## Nb4CoGe (P4/mcc)
r2SCAN meta-GGA results
nearest neighbours (Co–Co): 2.53 Å
nearest neighbours (Ge–Ge): 2.53 Å
nearest neighbours (Nb–Co): 2.58 Å

## PbGe2Br6 (#12)
r²SCAN+rVV10 results
nearest neighbours (Ge–Br): 2.75 Å
nearest neighbours (Pb–Br): 3.00 Å

## SrMg10Ag2 (Fmmm)
r2SCAN meta-GGA results
nearest neighbours (Mg–Ag): 2.87 Å
nearest neighbours (Mg–Mg): 2.88 Å
nearest neighbours (Sr–Mg): 3.59 Å

## Sc3Pd2In4 (#174)
r2SCAN meta-GGA results
nearest neighbours (Pd–In): 2.72 Å
nearest neighbours (Sc–Pd): 2.83 Å
nearest neighbours (In–In): 2.87 Å